Calculated properties

PBEsol predicts that Cl₄CsRb₃ [Pm3̄m] has a static permittivity of 5.9.
r2SCAN gives BaCu₂Te₂ [Pnma] a static permittivity of 16.8.